Calculated properties

* Sc2Pt4Al3 (space group Cmce): r2SCAN unit cell volume (Z = 4) 595.1 Å³